Within r²SCAN+DMFT at 600 K with a fixed double counting, paramagnetic, with an assumed rate for phonons, SnAlCo$_{4}$Mn$_{2}$ in R$\bar{3}$m (double counting: fixed, bands: r2scan, kelvin: 600) is found to have a dc resistivity ρ at T = 600 K (DMFT) of 200 micro-ohm cm and a paramagnetic DMFT Seebeck coefficient at 600 K of -6 uV/K. GaMn$_{3}$Ti$_{3}$Ge$_{2}$ in P$\bar{6}$2m (double counting: fixed, bands: r2scan, kelvin: 600) was studied in r²SCAN+DMFT at 600 K with a fixed double counting, paramagnetic, with an assumed rate for phonons, where its dc resistivity ρ at T = 600 K (DMFT) equals 188 micro-ohm cm and its S (DMFT, 600 K) equals 0.0 uV/K.